First-principles data

Compound  Space group  Method  Volume of the conventional unit cell [Å³]  Number of formula units Z
Ru2CeSi2  No. 139  r2SCAN+D4  169.9  2